DFT results

According to PET-OMat-S (machine-learned potential), IrPt3W4 (Fmm2) (+0.8% [010] uniaxial strain) has a strain energy Es of 1.555 meV atom⁻¹ and a uniaxial stress σ (positive in tension) of 3.974 GPa.
At the MACE-MPA-0 (machine-learned potential) level, O6RuSrTe (P312) (remark: without LO-TO splitting) shows a highest phonon wavenumber at q = 0 (without LO–TO splitting) of 588 cm^-1.